DFT results

Formula, Space group, System, Functional, Remark, Result
In₂Ga₂Sn, P4/mbm, -, r2SCAN, -, plasma frequency 7.63 eV; rms Fermi velocity ⟨v_F²⟩^(1/2) 11.0 ×10⁵ m/s; ρ0λ product 9.81 ×10⁻¹⁶ Ω m²; minimum plasma frequency 6.93 eV; largest principal value of ωp 7.95 eV; resistivity × MFP along the best axis 8.97 ×10⁻¹⁶ Ω m²
La₆MoO₁₂, R3̄, point defect Moᵢ, HSE06, -, trap level Et − Ev (+6/+5) 1.62 eV; trap depth Ec − Et (+6/+5) 2.10 eV; trap level Et − Ev (+5/+4) 1.99 eV; trap depth Ec − Et (+5/+4) 1.74 eV; trap level Et − Ev (+4/+3) 2.39 eV; trap depth Ec − Et (+4/+3) 1.33 eV
(C₂H₅N₄)(NO₃), Cc, -, r²SCAN+rVV10, -, B/G 2.32; vl 4.06 km s⁻¹; shear wave velocity 2.13 km s⁻¹; Debye sound velocity vD 2.38 km s⁻¹; characteristic Debye temperature Θ 338 K; minimal lattice thermal conductivity (k_min) 1.1 W m⁻¹ K⁻¹
CsCuMgF₆, Imma, -, r2SCAN, -, hole eff. mass (a direction) 5.0 m_e
CaLaIn₂, P4/mmm, -, r2SCAN, -, electron occupation of the 5d subshell per lanthanum atom 2.2; EF-referenced center of mass of the occupied La 5d partial DOS -1.76 eV; electron occupation of the 4f subshell per lanthanum atom 0.1; EF-referenced center of mass of the occupied La 4f partial DOS -0.99 eV; electron occupation of the 5s subshell per indium atom 1.4; EF-referenced center of mass of the occupied In 5s partial DOS -5.37 eV
Ca₁₀AlTi₈TaSi₁₀O₅₀, P1̄, -, r2SCAN, -, energy above the hull (EAH) 1 meV per atom; crystal binding energy relative to isolated atoms 6.55 eV per atom; density 3.74 g/cm^3; formation energy per atom including spin-orbit coupling -3.313 eV per atom; spin-orbit-corrected cohesive energy E_coh 6.53 eV per atom
Mn5FeC2, Pmn21, -, LDA, -, D(E) averaged from about 0.4 eV below to about 0.4 eV above EF 1.156 states/eV per atom
S₂I₂O₁₁, P2₁/c, "point defect Cl_O, 4e Wyckoff site, (x, y, z) = (0.08, 0.67, 0.68)", HSE06, -, trap level Et − Ev (+1/0) 3.01 eV; trap depth Ec − Et (+1/0) 1.32 eV; trap level Et − Ev (0/-1) 3.28 eV; trap depth Ec − Et (0/-1) 1.06 eV
boron subarsenide (B₆As), -, point defect Ge_As, r²SCAN with HSE06 band edges, further charges may be stable, unpaired electron count at charge 0 1; unpaired electron count at charge -1 0.00
Ni(IO₃)₂, P2₁, -, r2SCAN, -, atomic volume 14.5 Å3/atom
Lu2Pt2Al, C2/m, -, vdW-DF2, -, D(E) averaged from about 0.4 eV below to about 0.4 eV above EF 0.654 states/eV per atom
WFeRu2, P4/mmm, -, r2SCAN, -, B0 269 GPa
ordered Sc₂Te₂.₅Se₀.₅, C2/m, -, r2SCAN, -, density 5.07 g/cm^3; signed distance to the hull of all other phases (positive above) 50 meV per atom; crystal binding energy relative to isolated atoms 4.48 eV per atom
IrO₂(110) [P4₂/mnm]/BN(0001) [P6₃/mmc], -, -, r²SCAN+rVV10, this method failed a lab check: work of separation, separation work 0.596 J/m^2
BaAgBiTe3, P21/m, electrons, HSE06+SOC, -, Seebeck coefficient at 600 K and a carrier concentration of 1e+18 cm⁻³ -428 μV K⁻¹; Seebeck coefficient at 600 K and a carrier concentration of 1e+19 cm⁻³ -298 μV K⁻¹; Seebeck coefficient at 600 K and a carrier concentration of 1e+20 cm⁻³ -112 μV K⁻¹
MgInGa₆, P4/mmm, -, r2SCAN, -, mean Mg Bader volume 6.5 Å³; mean In Bader volume 21.0 Å³; mean Ga Bader volume 20.8 Å³